Na2HgSiS4 in I-42m, -4.5% uniaxial strain along [110] | HISS | mean atomic volume 23 A^3/atom
EuRbI$_{3}$ in Cmcm | r²SCAN+rVV10 | vibrational free energy F$_{vib}$ at T = 50 K 9 meV atom⁻¹ | vibrational free energy F$_{vib}$ at T = 100 K -3 meV atom⁻¹ | vibrational free energy F$_{vib}$ at T = 200 K -43 meV atom⁻¹ | vibrational free energy F$_{vib}$ at T = 298 K -95 meV atom⁻¹ | vibrational free energy F$_{vib}$ at T = 600 K -301 meV atom⁻¹ | vibrational free energy F$_{vib}$ at T = 1000 K -633 meV atom⁻¹
Ta6Fe5Co in Immm | r²SCAN | magnetization 0.45 T | electron spin polarisation at ε$_{F}$ 66 %
AlGaAsSb in P3m1, Bi on the Sb site (BiSb) (next to 4 Ga), 1/9 substitution | HSE06 | computed energy gap between occupied and unoccupied states 0.249 eV